Calculated properties

beta-gallium oxide, nearest-neighbor C_{O}–Ti_{Ga} pair
functional: r²SCAN
lowest energy found at a separation of 3.64 Å relative to the nearest-neighbor pair (charge state -1): 0.11 eV